DFT results

Calculations on holes in CaGa2TeO6 in C2/c with r2SCAN+SOC yield a maximum PF/τ at room temperature of 18 ×10¹⁰ W/(m K² s), a maximum PF/τ at 600 K of 22 ×10¹⁰ W/(m K² s) and a maximum PF/τ at 900 K of 21 ×10¹⁰ W/(m K² s).